DFT results

When a Ti-on-Al substitution (TiAl) in Al2Si2O7 [C2/m, no. 12] is calculated with r2SCAN with HSE06 band edges (remark: The perfect crystal gains by a distortion that a defect or a carrier set off in another calculation, so it is probably unstable at 0 K, and these numbers are for the undistorted form; Its formation energy is below zero at every Fermi level, so either the crystal takes up this defect in bulk, or a competing phase that would limit it isn't listed), the zero phonon line (electron capture at charge +1) is 4.12 eV, the relaxation energy (electron capture at charge +1) is 1.93 eV, the mean phonon energy (electron capture at charge +1) is 69 meV, the classical barrier to nonradiative capture (electron capture at charge +1) is 0.62 eV, the emission peak if radiative (electron capture at charge +1) is 2.18 eV and the emission width at 300 K (electron capture at charge +1) is 0.92 eV.

We ran r2SCAN with HSE06 band edges on Pd on the Ca site (PdCa) in Ba2CaPd3O6 [Fmmm, no. 69] and found that its zero phonon line (hole capture at charge -1) is 1.57 eV.

When K on Ba's site in double perovskite Ba2MgWO6 [Fm-3m] is calculated with r2SCAN with HSE06 band edges (remark: further charges may be stable), the zero phonon line (electron capture at charge 0) is 3.53 eV, the relaxation energy (electron capture at charge 0) is 1.18 eV, the mean phonon energy (electron capture at charge 0) is 49 meV, the lower bound on the Huang Rhys factor (electron capture at charge 0) is 24.1, the classical barrier to nonradiative capture (electron capture at charge 0) is 1.17 eV and the emission peak if radiative (electron capture at charge 0) is 2.35 eV.

We ran r2SCAN with HSE06 band edges on a Bi vacancy (VBi) in high-temperature monoclinic BiPO4 and found that its zero phonon line (electron capture at charge -2) is 3.16 eV, its relaxation energy (electron capture at charge -2) is 1.36 eV, its mean phonon energy (electron capture at charge -2) is 68 meV, its lower bound on the Huang Rhys factor (electron capture at charge -2) is 19.9, its classical barrier to nonradiative capture (electron capture at charge -2) is 0.60 eV and its emission peak if radiative (electron capture at charge -2) is 1.80 eV.

When a S-on-F substitution (SF) in Ba3Sc(CO3)F7 [Cmcm, no. 63] (site 16h at 0.12 0.24 0.5) is calculated with r2SCAN with HSE06 band edges (remark: further charges may be stable), the zero phonon line (electron capture at charge 0) is 4.42 eV, the relaxation energy (electron capture at charge 0) is 1.51 eV, the mean phonon energy (electron capture at charge 0) is 41 meV, the lower bound on the Huang Rhys factor (electron capture at charge 0) is 37.1, the classical barrier to nonradiative capture (electron capture at charge 0) is 1.41 eV and the emission peak if radiative (electron capture at charge 0) is 2.91 eV.

When a Ho-on-Sr substitution (HoSr) in SrMg2S3 [P-3m1, no. 164] is calculated with r2SCAN with HSE06 band edges (remark: further charges may be stable), the zero phonon line (hole capture at charge 0) is 3.04 eV, the relaxation energy (hole capture at charge 0) is 0.35 eV, the mean phonon energy (hole capture at charge 0) is 32 meV, the lower bound on the Huang Rhys factor (hole capture at charge 0) is 11.0, the classical barrier to nonradiative capture (hole capture at charge 0) is 5.11 eV and the emission peak if radiative (hole capture at charge 0) is 2.69 eV.

We ran r2SCAN+rVV10 with HSE06 band edges on a F-on-O substitution (FO) in C6H7NO2S [Pc, no. 7] (site 2a at 0.65 0.28 0.61) and found that its zero phonon line (electron capture at charge +1) is 2.56 eV and its classical barrier to nonradiative capture (electron capture at charge +1) is 0.13 eV.

We ran HSE06 hybrid DFT on a Co-on-Ba substitution (CoBa) in tetragonal BaTiO3 (remark: further charges may be stable; By its imaginary polar vibration the perfect crystal would distort at 0 K, and these numbers are for the undistorted form) and found that its zero phonon line (electron capture at charge +1) is 1.87 eV, its relaxation energy (electron capture at charge +1) is 1.72 eV, its mean phonon energy (electron capture at charge +1) is 71 meV, its lower bound on the Huang Rhys factor (electron capture at charge +1) is 24.2 and its classical barrier to nonradiative capture (electron capture at charge +1) is 0.00 eV.

When a C vacancy (VC) in ZnC2O4 [P21/c, no. 14] is calculated with r2SCAN with HSE06 band edges, the zero phonon line (hole capture at charge -1) is 2.81 eV.

We ran r2SCAN with HSE06 band edges on a H-on-N substitution (HN) in α-Si3N4 (site 2a at 0 0 0.29) (remark: further charges may be stable) and found that its zero phonon line (hole capture at charge -1) is 4.25 eV, its relaxation energy (hole capture at charge -1) is 1.05 eV, its mean phonon energy (hole capture at charge -1) is 89 meV, its lower bound on the Huang Rhys factor (hole capture at charge -1) is 11.8, its classical barrier to nonradiative capture (hole capture at charge -1) is 2.43 eV and its emission peak if radiative (hole capture at charge -1) is 3.20 eV.

When N vacancy in CdGeN2 [Pna21] (site 4a at 0.11 0.16 0.42) is calculated with r2SCAN with HSE06 band edges (remark: further charges may be stable), the zero phonon line (electron capture at charge +3) is 1.65 eV, the relaxation energy (electron capture at charge +3) is 0.79 eV, the mean phonon energy (electron capture at charge +3) is 31 meV, the lower bound on the Huang Rhys factor (electron capture at charge +3) is 25.9, the classical barrier to nonradiative capture (electron capture at charge +3) is 0.23 eV and the emission peak if radiative (electron capture at charge +3) is 0.86 eV.

When a Cl-on-O substitution (ClO) in barytocalcite BaCa(CO3)2 (site 2e at 0.64 0.25 0.51) is calculated with r2SCAN with HSE06 band edges (remark: further charges may be stable), the zero phonon line (electron capture at charge +1) is 3.39 eV and the classical barrier to nonradiative capture (electron capture at charge +1) is 0.07 eV.

When a Li vacancy (VLi) in Li2ZnSnSe4 [Pc, no. 7] (site 2a at 0.25 0.34 0.76) is calculated with r2SCAN with HSE06 band edges (remark: further charges may be stable), the zero phonon line (electron capture at charge 0) is 1.85 eV, the relaxation energy (electron capture at charge 0) is 0.35 eV, the mean phonon energy (electron capture at charge 0) is 22 meV, the lower bound on the Huang Rhys factor (electron capture at charge 0) is 15.9, the classical barrier to nonradiative capture (electron capture at charge 0) is 1.58 eV and the emission peak if radiative (electron capture at charge 0) is 1.49 eV.

When Mg on the Bi site (MgBi) in Bi6MgO8(SO4)2 [C2, no. 5] (site 4c at 0.02 0 0.69) is calculated with r2SCAN with HSE06 band edges (remark: further charges may be stable), the zero phonon line (electron capture at charge 0) is 3.14 eV, the relaxation energy (electron capture at charge 0) is 1.27 eV, the mean phonon energy (electron capture at charge 0) is 44 meV, the lower bound on the Huang Rhys factor (electron capture at charge 0) is 28.7, the classical barrier to nonradiative capture (electron capture at charge 0) is 0.69 eV and the emission peak if radiative (electron capture at charge 0) is 1.87 eV.

We ran r2SCAN with HSE06 band edges on Sc vacancy in ScWN3 [R3c] (remark: further charges may be stable) and found that its zero phonon line (hole capture at charge +2) is 1.57 eV, its relaxation energy (hole capture at charge +2) is 0.72 eV, its emission peak if radiative (hole capture at charge +2) is 0.85 eV and its emission width at 300 K (hole capture at charge +2) is 0.64 eV.

When Ba vacancy in Ba2YGaTe5 [Cmc21] (site 4a at 0 0.13 0.36) is calculated with r2SCAN+rVV10 with HSE06 band edges (remark: further charges may be stable), the zero phonon line (electron capture at charge -1) is 0.48 eV, the relaxation energy (electron capture at charge -1) is 0.37 eV, the mean phonon energy (electron capture at charge -1) is 14 meV, the lower bound on the Huang Rhys factor (electron capture at charge -1) is 26.3 and the classical barrier to nonradiative capture (electron capture at charge -1) is 0.01 eV.

We ran r2SCAN with HSE06 band edges on a Mg vacancy (VMg) in MgSeO4 [Pnma, no. 62] and found that its zero phonon line (electron capture at charge -1) is 3.02 eV, its relaxation energy (electron capture at charge -1) is 1.47 eV, its mean phonon energy (electron capture at charge -1) is 74 meV, its lower bound on the Huang Rhys factor (electron capture at charge -1) is 20.0, its classical barrier to nonradiative capture (electron capture at charge -1) is 0.41 eV and its emission peak if radiative (electron capture at charge -1) is 1.55 eV.

When Mo in an interstitial position (Mo_i) in t-ZrO2 is calculated with HSE06 hybrid DFT, the zero phonon line (electron capture at charge +3) is 3.07 eV, the relaxation energy (electron capture at charge +3) is 0.88 eV, the mean phonon energy (electron capture at charge +3) is 65 meV, the lower bound on the Huang Rhys factor (electron capture at charge +3) is 13.4, the classical barrier to nonradiative capture (electron capture at charge +3) is 1.37 eV and the emission peak if radiative (electron capture at charge +3) is 2.19 eV.

When a native O interstitial (O_i) in Ba(NO3)Cl [Pnma, no. 62] is calculated with r2SCAN with HSE06 band edges (remark: further charges may be stable), the zero phonon line (electron capture at charge +1) is 3.71 eV, the relaxation energy (electron capture at charge +1) is 1.02 eV, the mean phonon energy (electron capture at charge +1) is 42 meV, the lower bound on the Huang Rhys factor (electron capture at charge +1) is 24.1, the classical barrier to nonradiative capture (electron capture at charge +1) is 1.77 eV and the emission peak if radiative (electron capture at charge +1) is 2.69 eV.

We ran r2SCAN with HSE06 band edges on an O vacancy (VO) in Sr-hardystonite (Sr2ZnSi2O7) (site 4e at 0.36 0.86 0.74) (remark: further charges may be stable) and found that its zero phonon line (electron capture at charge +1) is 3.04 eV, its relaxation energy (electron capture at charge +1) is 1.40 eV, its mean phonon energy (electron capture at charge +1) is 66 meV, its lower bound on the Huang Rhys factor (electron capture at charge +1) is 21.1, its classical barrier to nonradiative capture (electron capture at charge +1) is 0.49 eV and its emission peak if radiative (electron capture at charge +1) is 1.65 eV.

We ran r2SCAN+rVV10 with HSE06 band edges on Te vacancy in Dy4Te3S4 [C2/m] (site 4i at 0.37 0 0.63) (remark: further charges may be stable) and found that its zero phonon line (hole capture at charge -2) is 1.68 eV, its relaxation energy (hole capture at charge -2) is 0.37 eV, its mean phonon energy (hole capture at charge -2) is 15 meV, its lower bound on the Huang Rhys factor (hole capture at charge -2) is 25.6, its classical barrier to nonradiative capture (hole capture at charge -2) is 1.15 eV and its emission peak if radiative (hole capture at charge -2) is 1.31 eV.

We ran r2SCAN with HSE06 band edges on an As vacancy (VAs) in Zn2Si2SbAs3 [C2, no. 5] (site 4c at 0.25 0.27 0.74) (remark: further charges may be stable) and found that its zero phonon line (hole capture at charge 0) is 0.76 eV and its relaxation energy (hole capture at charge 0) is 0.52 eV.

When vanadium on the Cu site in sulvanite-type Cu3VSe4 is calculated with r2SCAN with HSE06 band edges (remark: further charges may be stable), the zero phonon line (electron capture at charge +1) is 1.03 eV, the relaxation energy (electron capture at charge +1) is 0.08 eV, the emission peak if radiative (electron capture at charge +1) is 0.95 eV and the emission width at 300 K (electron capture at charge +1) is 0.15 eV.

When N on O's site in Mg2ZnO3 [P-3m1] (site 2d at 1/3 2/3 0.83) is calculated with r2SCAN with HSE06 band edges, the zero phonon line (electron capture at charge 0) is 2.99 eV, the relaxation energy (electron capture at charge 0) is 1.08 eV, the mean phonon energy (electron capture at charge 0) is 63 meV, the lower bound on the Huang Rhys factor (electron capture at charge 0) is 17.2 and the emission peak if radiative (electron capture at charge 0) is 1.91 eV.